Calculated properties

Q: What does DFT (r2SCAN) give for NiAu8 in I4/mmm?
A: The unit cell volume is 302.4 Å³ and the number of atoms in the cell is 18.

Q: What does PET-OMat-S (machine-learned potential) give for ZrNbF6 in Fm-3m?
A: The unit cell volume (Z = 4) is 615.5 Å³.

Task: estimate the DFT (r2SCAN) result for HfZr5Si2O16 in I-4m2.
Answer: unit cell volume 506.7 Å³ and number of formula units Z 2

Q: What does PET-MAD-S 1.6 (machine-learned potential) give for CsKSiF2Br2Cl2 in F222?
A: The unit cell volume (Z = 4) is 999.5 Å³.

Q: What does DFT (r2SCAN) give for InGaBAlAs4 in Pm?
A: The unit cell volume is 173.9 Å³ and the number of formula units Z is 1.

Task: estimate the r²SCAN+U result for Cs2Ba2Mn3TeO12 in P-3m1.
Answer: unit cell volume (Z = 1) 312.8 Å³

Q: What does DFT (LDA) give for GeSe2 in P3221?
A: The unit cell volume (Z = 3) is 224.6 Å³.

Q: What does MACE-MPA-0 (machine-learned potential) give for SrLu2SnO6 in R32?
A: The unit cell volume (hexagonal axes) is 443.6 Å³ and the number of atoms in the cell is 30.